Task: estimate the DFT-PBEsol result for BaSrMnSbO6 in F-43m, no. 216.
Answer: density of states N(E) averaged over approximately EF ± 0.2 eV 0.147 states/eV per atom, spin polarisation of the electronic states near the Fermi level 98.83 % and maximum spin magnetic moment on a single atom 3.149 Bohr magnetons

Task: estimate the r2SCAN+SOC result for TiHfCAs in P6_3mc, no. 186.
Answer: density of states N(E) averaged over approximately EF ± 0.2 eV 0.568 states/eV per atom

Task: estimate the DFT-r2SCAN result for ReGe in P2_13, no. 198.
Answer: density of states N(E) averaged over approximately EF ± 0.2 eV 0.683 states/eV per atom

Task: estimate the DFT-PBEsol result for Nb4W2Mo3 in P-3m1, no. 164 (-1% (0001) biaxial strain) (remark: doubtful).
Answer: density of states N(E) averaged over approximately EF ± 0.2 eV 0.551 states/eV per atom

Q: What does HSE06+D3(BJ) give for ZrTaSTe3 in P3m1, no. 156 ((0001) in-plane biaxial strain of +3%, no out-of-plane cell relaxation)?
A: The density of states N(E) averaged over approximately EF ± 0.2 eV is 0.503 states/eV per atom, the E(ε) − E(0) is 19.52 meV atom⁻¹ and the ⟨σ∥⟩ (tension positive) is 3.968 GPa.

Task: estimate the DFT-HSE06 result for ZrTaAlC in P6_3mc, no. 186.
Answer: density of states N(E) averaged over approximately EF ± 0.2 eV 0.270 states/eV per atom

Task: estimate the DFT-r2SCAN result for MnP-type MoAs.
Answer: density of states N(E) averaged over approximately EF ± 0.2 eV 0.540 states/eV per atom

Q: What does HISS give for Zr2CuAs4 in P-4m2 (-0.75% biaxial strain in the (001) plane)?
A: The density of states N(E) averaged over approximately EF ± 0.2 eV is 0.140 states/eV per atom, the E(ε) − E(0) is 1.389 meV atom⁻¹ and the ⟨σ∥⟩ (tension positive) is -1.730 GPa.

Task: estimate the vdW-DF-cx result for PtAu2Cu4 in I4/mmm, no. 139.
Answer: density of states N(E) averaged over approximately EF ± 0.2 eV 0.316 states/eV per atom

Task: estimate the AM05 result for Ga2FeAsS3 in Cm, no. 8 (at the lattice parameters of Ga2AlAsS3).
Answer: density of states N(E) averaged over approximately EF ± 0.2 eV 0.585 states/eV per atom, spin polarisation of the electronic states near the Fermi level -36.87 % and maximum spin magnetic moment on a single atom 3.325 Bohr magnetons

Q: What does DFT-HSE06 give for Hf2CrN3 in Immm, no. 71?
A: The density of states N(E) averaged over approximately EF ± 0.2 eV is 0.171 states/eV per atom, the spin polarisation of the electronic states near the Fermi level is -11.82 % and the maximum spin magnetic moment on a single atom is 2.929 Bohr magnetons.

Q: What does r2SCAN+SOC give for HfPtGe in P-62m?
A: The density of states N(E) averaged over approximately EF ± 0.2 eV is 0.331 states/eV per atom.